Measured properties

[experimental] Sr3Ru2O7: Sommerfeld coefficient = 220 mJ/(mol K²)
[experimental] LaS: Sommerfeld coefficient = 3.28 mJ/(mol K²)
[experimental] UIr3B2: Sommerfeld coefficient = 64.2 mJ/(mol K²)
[experimental] ZrZn2 (amorphous, as-sputtered, pressed pellet, non-magnetic): Sommerfeld coefficient = 15 mJ/(mol K²)
[experimental] Ti0.3V0.7 (Im-3m, bcc): Sommerfeld coefficient = 10.6 mJ/(mol K²)
[experimental] Mo0.7Re0.3 (Im-3m, bcc): Sommerfeld coefficient = 4.1 mJ/(mol K²)
[experimental] YNi4Al (polycrystal, Haucke compound): Sommerfeld coefficient = 11.82 mJ/(mol K²)
[experimental] Zr (P63/mmc, hcp): Sommerfeld coefficient = 2.78 mJ/(mol K²)
[experimental] SmFe4As12 (polycrystal, filled skutterudite): Sommerfeld coefficient = 170 mJ/(mol K²)
[experimental] Cd: Sommerfeld coefficient = 0.63 mJ/(mol K²)
[experimental] CeOs4Sb12 (Im-3, filled skutterudite, approximate value): Sommerfeld coefficient = 92 mJ/(mol K²)
[experimental] UPt3: Sommerfeld coefficient = 448 mJ/(mol K²)
[experimental] Na: Sommerfeld coefficient = 1.3 mJ/(mol K²)
[experimental] V: Sommerfeld coefficient = 8.95 mJ/(mol K²)
[experimental] Pd (zero field, at 0 K): Sommerfeld coefficient = 9.45 mJ/(mol K²)
[experimental] NdRu4As12 (filled skutterudite): Sommerfeld coefficient = 240 mJ/(mol K²)